## non-crystalline Y₂O₃, Clᵢ defect, average over sites
HSE06 results
remark: this method failed its lab check; a learned potential made the glass; only 2 of 6 sites gave a value
U_eff (q = 0): -1.08 eV